First-principles data

triclinic C₁₄H₁₃CuN₅O₂ in P1̄, #2 by r²SCAN+rVV10 → formation energy relative to the convex hull 284 meV/atom, cohesive energy of the solid 4.96 eV atom⁻¹, mass density 1.77 g cm⁻³
CrFeB in Fmmm by DFT-r2SCAN → ΔH_f -0.17 eV atom⁻¹